We ran GFN1-xTB (tight binding) on cubic AgBr (F-43m) and found that its unit cell volume is 253.0 Å³, its number of formula units Z is 4 and its volume per atom is 31.63 Å³.

We ran MACE-MPA-0 (machine-learned potential) on trigonal ZnCd7Te8 (P3m1) and found that its unit cell volume is 573.9 Å³ and its number of formula units Z is 1.

We ran PBEsol on tetragonal WTaGeSi3 (P4mm) and found that its unit-cell volume (Z = 1) is 85.52 Å³.

We ran PBE on cubic double perovskite Ba2BiTaO6 and found that its cell volume is 653.6 Å³ and its number of formula units Z is 4.

When Mg2NiO3 (Immm) is calculated with rigid-ion Morse (force field), the cell volume (12 atoms) is 113.0 Å³.

When Rh2HfGe (I4/mmm) is calculated with r2SCAN, the conventional cell volume (Z = 2) is 122.5 Å³ and the volume per atom is 15.31 Å³.

We ran r2SCAN+rVV10 on monoclinic PmP2O6Br (P2_1/c) and found that its volume of the conventional unit cell (40 atoms) is 644.4 Å³.

We ran MACE-MPA-0 (machine-learned potential) on cubic K2MnF6 and found that its cell volume V (Z = 4) is 596.1 Å³.